Simulation summary

compound  space group  theory  remark  result
Ru2CuAl3  Cmmm  DFT-r2SCAN  -  unit cell volume 157.3 Å³; number of formula units Z 2; volume per atom 13.11 Å³
Sr3AlO  Pm-3m  DFT (LDA)  -  unit cell volume (5 atoms) 129.0 Å³
Rb4PdO3  Imma  DFT-r2SCAN  -  conventional cell volume (32 atoms) 717.1 Å³
pentaniobium trisilicide  I4/mcm  CHGNet 0.3.0 (machine-learned potential)  -  volume of the conventional unit cell 520.9 Å³; number of atoms in the cell 32
Ni3GeS5  P212121  r2SCAN+rVV10  -  unit cell volume (Z = 4) 540.0 Å³
Fe3PtNi8  Pmmm  DFT-PBEsol  -  volume of the unit cell (12 atoms) 132.7 Å³; volume per atom 11.06 Å³
Cs2LiSbBr6  P4/mmm  revPBE+D3(BJ)  -  unit cell volume (Z = 1) 350.7 Å³; volume per atom 35.07 Å³
Co3PdFe3  R3  PET-OMat-S (machine-learned potential)  -  cell volume V (hexagonal axes, Z = 3) 251.8 Å³
In2Al2N3P  Cm  DFT (LDA)  -  volume of the unit cell (16 atoms) 236.7 Å³
Pd5Ni  P4/mmm  DFT-r2SCAN  -  unit cell volume (Z = 1) 85.78 Å³
Hf4AgIn  C2/m  DFT-PBE  -  unit cell volume (Z = 2) 259.8 Å³
LiCaPd  Pnma  DFT-PBEsol  -  unit cell volume 243.1 Å³; number of formula units Z 4; volume per atom 20.26 Å³
ZrFeH  Pmma  DFT-r2SCAN  doubtful: the cells may be in different spin or electronic states, so their differences needn't come from the stated change  volume of the unit cell (6 atoms) 70.37 Å³
Bi2Sb2Se3Te3  R3m  DFT (LDA)  -  volume of the conventional unit cell (hexagonal axes, 30 atoms) 878.8 Å³; volume per atom 29.29 Å³
ordered Hf0.5Zr0.5B2  Immm  optB86b-vdW  -  cell volume (12 atoms) 120.7 Å³
fcc palladium  -  DFT-PBE  -  volume of the unit cell 61.80 Å³; number of atoms in the cell 4; volume per atom 15.45 Å³